Computed values

## α-Al2O3 (space group R-3c), N on O's site next to Si on Al's site
DFT-HSE06 results
remark: N_O–Si_Al(+4) may not be converged; shallow levels aren't counted
highest stable charge state: 4 e

## CuAu-I ordered In0.5Ga0.5As, Be_{Ga}–V_{Ga} complex, ordered alloy
DFT-HSE06 results
remark: Be_Ga–v_Ga(0) can rearrange into a lower defect; the host may rearrange around Be_Ga–v_Ga(0); Be_Ga–v_Ga can rearrange into a lower defect; shallow levels aren't counted
highest stable charge state: 0 e

## GaAs (gallium(III) arsenide), Sn_{Ga}–V_{Ga} complex
DFT-HSE06 results
remark: Sn_Ga–v_Ga can rearrange into a lower defect; shallow levels aren't counted
highest stable charge state: 0 e
minimum stable defect charge q: -2 e

## HfSiO4 (space group I41/amd), vacancy of O next to interstitial H
DFT-HSE06 results
remark: shallow levels aren't counted
highest stable charge state: 3 e
minimum stable defect charge q: -3 e